HSE06 + SOC run on Y2SnF8 (C2/m, #12), electron transport finished: maximum S²σ/τ at 300 K for abs(S) ≥ 100 μV/K = 4.5 ×10¹⁰ W/(m K² s)
r2SCAN+U and HSE06 run on CaMnP4O12 (C2/c, #15) finished: highest LO frequency of the IR-active modes = 1349 cm-1